* Sc₂HfVO₆ (#146): r²SCAN+U hole mass (in the ab plane) 13 m_e, hole mass (along c) 7.9 m_e
* Mg₂BeAl₃ (#194): r2SCAN meta-GGA formation energy 0.04 eV per atom
* Sc2V2Ge2C (I4/mmm): r2SCAN meta-GGA (remark: metallic, and in good metals electrons carry most of the heat) bulk over shear modulus 1.46, longitudinal sound speed 6.64 km/s, transverse sound speed 3.97 km/s, mean sound speed 4.39 km/s, Debye temperature 521 K, minimum lattice thermal conductivity 1.3 W/(m K)
* AgMg₂InTe₄ (#121), vacant Mg site, in the growth that favours it most: r²SCAN+rVV10 with HSE06 band edges (remark: further charges may be stable) formation energy with Fermi level at valence band top (charge +2) 1.86 eV, formation energy with Fermi level at valence band top (charge -1) 2.31 eV, formation energy with Fermi level at valence band top (charge -2) 3.27 eV